Y3HfN4 (Cmmm); r²SCAN, with independent particles; film's extinction coefficient k at 365 nm 0.91; film's refractive index n at 365 nm 2.64